DFT results

Crystal & Space group & Theory & Remark & Result \\
\hline
Ti$_6$AuGa$_5$ & Immm, #71 & DFT-r2SCAN & - & volume of the conventional unit cell (24 atoms) 377.5 Å³ \\
InAl3As4 & Amm2 & PET-OMat-S (machine-learned potential) & - & volume of the conventional unit cell 399.0 Å³; number of formula units Z 2 \\
La$_4$Fe$_2$Zn$_2$BC & I4/mmm, #139 & DFT-r2SCAN & doubtful & volume of the conventional unit cell 450.0 Å³; number of atoms in the cell 20 \\
α-CaB$_4$O$_7$ & - & HSEsol & - & volume of the conventional unit cell (Z = 8) 934.1 Å³ \\
Zr3NbC4 & Cmmm & DFT-HSE06 & - & volume of the conventional unit cell 197.7 Å³; number of formula units Z 2 \\
Cd$_2$SeO$_5$ & C2/c, #15 & DFT-r2SCAN & - & volume of the conventional unit cell (32 atoms) 375.0 Å³ \\
Ba$_3$LaLu$_2$ScO$_9$ & R3, #146 & DFT-r2SCAN & - & volume of the conventional unit cell (hexagonal axes, 48 atoms) 792.0 Å³ \\
Mn2Ti3O8 & Pmna & DFT-HSE06 & - & volume of the conventional unit cell 306.8 Å³; number of formula units Z 2; volume per atom 11.80 Å³ \\
Y$_3$ScCu$_4$ & P4/mmm, #123 & DFT-r2SCAN & - & volume of the conventional unit cell (Z = 1) 158.3 Å³ \\
FeAl10Mo9O30 & P1 & r²SCAN+U & - & volume of the conventional unit cell (50 atoms) 592.0 Å³ \\
rhombohedral AuNSr2 & R-3m & PET-MAD-S 1.6 (machine-learned potential) & - & volume of the conventional unit cell (hexagonal axes) 288.2 Å³; number of atoms in the cell 12 \\
ReSSe & C2/m, #12 & DFT (LDA) & - & volume of the conventional unit cell 210.3 Å³; number of formula units Z 4 \\
Lu3Sc3Ru4Al2 & I4/mmm & DFT-r2SCAN & - & volume of the conventional unit cell 443.2 Å³; number of atoms in the cell 24 \\
Bi$_2$PdHfO$_6$ & Ima2, #46 & r²SCAN+rVV10 & - & volume of the conventional unit cell 590.8 Å³; number of formula units Z 4 \\
CsTlK$_2$I$_4$ & P2/m, #10 & DFT-r2SCAN & - & volume of the conventional unit cell 383.3 Å³; number of atoms in the cell 8 \\
Fe2MnSb & Cmcm & DFT-r2SCAN & - & volume of the conventional unit cell 257.4 Å³; number of formula units Z 4; volume per atom 16.09 Å³ \\
HfGa$_2$Al$_3$ & P-4m2, #115 & SevenNet-0 (machine-learned potential) & - & volume of the conventional unit cell 107.8 Å³; number of formula units Z 1; volume per atom 17.96 Å³ \\
fluorite-type PtIn$_2$ & - & MACE-MPA-0 (machine-learned potential) & - & volume of the conventional unit cell 271.8 Å³; number of atoms in the cell 12 \\
ZrNbB2 & Amm2 & DFT-r2SCAN & - & volume of the conventional unit cell (Z = 2) 99.60 Å³ \\
BaSe$_3$ & P4/mbm, #127 & DFT-r2SCAN & - & volume of the conventional unit cell 218.7 Å³; number of atoms in the cell 8 \\
SiO$_2$ & P2$_1$/c, #14 & DFT-r2SCAN & - & volume of the conventional unit cell (Z = 8) 341.6 Å³ \\
ScTa$_3$C$_4$ & R-3m, #166 & DFT-PBEsol & - & volume of the conventional unit cell (hexagonal axes) 268.3 Å³; number of formula units Z 3 \\
Y2CdS4 & I-4m2 & r²SCAN+rVV10 & - & volume of the conventional unit cell 319.8 Å³; number of atoms in the cell 14 \\
LiInSeTe & P3m1, #156 & MACE-MPA-0 (machine-learned potential) & - & volume of the conventional unit cell (Z = 1) 98.76 Å³; volume per atom 24.69 Å³ \\